First-principles data

At the MGGAC level, tetragonal Cd2HgSTe2 in No. 119 shows an electron band mass of 0.12 m0.
At the r2SCAN level, rhombohedral Cu3Rh3S8 in No. 166 shows a D(E_F) of 0.88 per eV per atom.
At the r2SCAN with HSE06 band edges level, an O monovacancy in monoclinic BiMgVO5 in No. 14 (site 4e at 0.24 0.03 0.98) (remark: further charges may be stable) shows a ZPL for capture of a valence-band hole (initial charge state 0) of 2.60 eV, a lattice relaxation energy for hole capture by the 0 charge state of 1.01 eV, a mean phonon energy of the q → q + 1 hole-capture transition with q = 0 of 44 meV, a Huang–Rhys factor (lower bound) for hole capture in the 0 charge state of 22.7, a classical hole capture barrier (q = 0) of 0.63 eV and a PL peak position for radiative hole capture by the 0 charge state of 1.60 eV.
At the r2SCAN with HSE06 band edges level, Nb on Hf's site in Hf3ZrO8 in P-1 (site 2i at 0.22 0.21 0.98) (remark: further charges may be stable) shows a number of unpaired electrons per defect of charge +1 of 0.00, a number of unpaired electrons per defect of charge 0 of 1 and a number of unpaired electrons per defect of charge -1 of 2.
According to r2SCAN, rhombohedral Sr3Sb2O8 in No. 166 has a computed E_g^dir of 3.438 eV.
According to r2SCAN, a largely disordered BeW/a-HfSiO4 gate stack, with 2 interfacial O atoms per nm² (remark: a learned potential made the glass; this method failed its lab check) has an EWF of 4.199 eV.
At the r2SCAN+rVV10 level, TlCuOsCl6 in C2 shows a N_V (300 K) of 1.8e+20 cm⁻³, a ΔE to next VB (same spin) of 0.12 eV and an E_VBM − E_VBM(opposite spin) of 0.33 eV.
According to HSE06, monoclinic SrLaTi2O6 in No. 7 has a computed electronic band gap of 0.83 eV.
At the HSE06 level, a Ta atom occupying a Ti lattice site in hexagonal Ti2GaN in No. 194 (1 in 16) shows a ΔE_sub of 1.06 eV.
According to r2SCAN, the monoclinic Cd3O2S (33-1) surface in No. 9 (Cd-terminated, with CdO2S beneath, from the bulk band edges) has an E_vac − E_CBM of 5.53 eV.
At the r2SCAN level, tetragonal ScNiRu2C in No. 123 shows a C 2p electron count per atom (filled states) of 3.3 and an occupied C 2p band center relative to the Fermi level of -5.80 eV.
According to r2SCAN+rVV10, trigonal NaTl2AlBr6 in No. 164 has a heat of formation of -1.22 eV per atom.
At the r2SCAN level, trigonal BaVSbO6 in No. 163 shows an E_above_hull of 90 meV per atom, an atomisation energy per atom of 5.29 eV per atom, a ρ_calc of 5.04 g/cm³ and an E_form (SOC) of -2.365 eV per atom.
According to r2SCAN with HSE06 band edges, the ErZn12/AlN (10-10) metal-semiconductor junction (remark: this method failed its lab check; 4f levels left out) has a φ_Bn of 2.46 eV and a φ_Bp of 3.15 eV.
According to r2SCAN+U + SOC, Zn2Ni3O8 in C2/m (remark: The undoped crystal's own electrons and holes change the coefficient by 10 μV/K or more up to 10¹⁹ per cm³ at 900 K, and the second set's often at heavier doping and lower temperature too. Those values hang on the gap, and on giving electrons and holes the same relaxation time. HSE06 gives these bands a gap of 2.32 eV) has an intrinsic conductivity per unit relaxation time (σ/τ) at T = 600 K of 0.00054 ×10¹⁸ per Ω m s and an intrinsic conductivity per unit relaxation time (σ/τ) at T = 900 K of 0.027 ×10¹⁸ per Ω m s.
According to r2SCAN+U+rVV10, Tl2LaMnBr8 in P-1 has an n-type DOS effective mass of 1.4 m0, a conduction band effective density of states N_c at 300 K of 4e+19 cm⁻³, a CB1–CB2 separation within the CBM spin channel of 3.23 eV, an energy distance to the bottom of the conduction band of opposite spin of 2.77 eV, a hole effective mass of 1.6 m0 and a valence-band density-of-states effective mass of 2.1 m0.
According to r2SCAN, cubic Sc2Ni in No. 227 has a bulk modulus K of 90 GPa.
According to r2SCAN, tetragonal YHfRu2 in No. 123 has an orbital-resolved DOS at E_F for Y 4d (eV⁻¹ per Y atom) of 0.23, an orbital-resolved DOS at E_F for Hf 5d (eV⁻¹ per Hf atom) of 0.30 and an orbital-resolved DOS at E_F for Ru 4d (eV⁻¹ per Ru atom) of 0.29.
According to Boltzmann equation in r2SCAN+U, orthorhombic SrCuPt2O6 in No. 65 (temperature: 300) has a mean fractional linewidth ⟨Γ/ω⟩ at T = 300 K from the r2SCAN+U phonon Boltzmann equation of 0.63 % and a relative contribution of phonon coherences to the lattice thermal conductivity at 300 K (BTE, r2SCAN+U) of 0.53 %.
According to HSE06, NaBaZrF7 in Pnma has a computed minimum direct band gap of 8.61 eV and a computed band gap with SOC of 8.55 eV.
At the r2SCAN+rVV10 level, monoclinic Sr2CaLaS4 in No. 10 shows an elastic stiffness constant C11 of 114 GPa, an elastic stiffness constant C12 of 33.4 GPa, an elastic stiffness constant C13 of 43.9 GPa, an elastic stiffness constant C22 of 115 GPa, an elastic stiffness constant C23 of 45.7 GPa and an elastic stiffness constant C33 of 103 GPa.
According to r2SCAN, monoclinic AgAu2Sn8 in No. 12 has an orbital-resolved DOS at E_F for Ag 4d (eV⁻¹ per Ag atom) of 0.060, an orbital-resolved DOS at E_F for Au 5d (eV⁻¹ per Au atom) of 0.096, an orbital-resolved DOS at E_F for Sn 5s (eV⁻¹ per Sn atom) of 0.087 and an orbital-resolved DOS at E_F for Sn 5p (eV⁻¹ per Sn atom) of 0.41.
At the r2SCAN level, monoclinic VNi4Pt in No. 11 shows an electric field gradient V_zz at V of -1.21 ×10²¹ V/m², an electric field gradient asymmetry η at the vanadium nucleus of 0.29, an unsigned quadrupole coupling constant (QCC) of V of 1.52 MHz and a highest V NQR frequency of 0.322 MHz.
At the r2SCAN level, orthorhombic Mg3MnO4 in No. 65 (remark: not the ground state) shows a magnetic moment of 0.62 μB per atom.
According to r2SCAN+rVV10 with HSE06 band edges, antisite Rb on the Li sublattice in tetragonal Rb5LiO2Te in No. 123 has a zero-phonon line (ZPL) for electron capture at q = +1 of 1.32 eV, a d_FC (electron capture, initial charge state +1) of 0.47 eV, an average vibrational quantum for electron capture by a centre of charge +1 of 31 meV, a lower bound on the HR factor for electron capture at charge +1 of 15.2 and a luminescence peak if a centre of charge +1 captures an electron radiatively of 0.85 eV.
At the r2SCAN+rVV10 level, monoclinic SbTe2Se6 in No. 12 shows an average volume per atom of 27.4 A^3/atom.
At the r2SCAN level, orthorhombic Ca3MoN4 in No. 31 shows a heat of formation of -1.21 eV per atom.
At the LC-ωPBE level, trigonal CsLiTeCl6 in No. 149 shows a computed largest gap near E_F of 8.481 eV and a computed E_LUMO − E_HOMO of 8.481 eV.
At the r2SCAN level, LaInO3 in P63cm shows a square root of the c-axis mean-square displacement (MSD) of La at 298 K of 0.085 angstrom, a root-mean-square displacement of lanthanum perpendicular to the c axis at 298 K of 0.064 angstrom, a square root of the c-axis mean-square displacement (MSD) of In at 298 K of 0.061 angstrom, a root-mean-square displacement of indium perpendicular to the c axis at 298 K of 0.074 angstrom, a square root of the c-axis mean-square displacement (MSD) of O at 298 K of 0.084 angstrom and a root-mean-square displacement of oxygen perpendicular to the c axis at 298 K of 0.084 angstrom.
At the r2SCAN level, Ta4W3 in Cm shows an elastic stiffness constant C44 of 74.5 GPa, an elastic stiffness constant C55 of 89.3 GPa, an elastic stiffness constant C66 of 80.5 GPa, an elastic stiffness constant C15 of 3.1 GPa, an elastic stiffness constant C25 of -5.3 GPa and an elastic stiffness constant C35 of 9.0 GPa.
At the r2SCAN level, monoclinic Ce5NdN6 in No. 12 shows a first-neighbor distance r(Ce–N) of 2.50 angstrom and a first-neighbor distance r(Nd–N) of 2.59 angstrom.
At the HSE06 level, a Cl atom occupying an O lattice site in triclinic dimagnesium diborate (site 2i at 0.27 0.72 0.51) shows a transition level (1−/1+) above E_v of 4.67 eV and a transition level (1−/1+) below E_c of 2.50 eV.